DFT results

monoclinic ordered LaSb0.25As0.5P0.25 in No. 10
functional: r2SCAN+rVV10
solar absorptivity of the opaque material: 64 %
VLT (10 nm film): 47 %
spectral width of the hyperbolic regime: 0.00 eV
avg. Im ε_inter for λ from 800 to 2500 nm: 10

trigonal Tc2EuO8 in No. 164
functional: r2SCAN+rVV10
solar absorptivity of the opaque material: 83 %
VLT (10 nm film): 88 %
spectral width of the hyperbolic regime: 0.00 eV
avg. Im ε_inter for λ from 800 to 2500 nm: 4.2